Calculated properties

formula; space group; theory; result
RbNpSeS; R3m; r2SCAN+rVV10; "μ_Np 3.70 Bohr magnetons; μ_Se -0.04 Bohr magnetons; μ_S -0.04 Bohr magnetons"
MnNaRbS3; P-1; r2SCAN+rVV10; μ_Mn 2.98 Bohr magnetons
K3PaPu3Se8; R-3m; r2SCAN+rVV10; "μ_Pa 0.90 Bohr magnetons; μ_Pu 4.85 Bohr magnetons"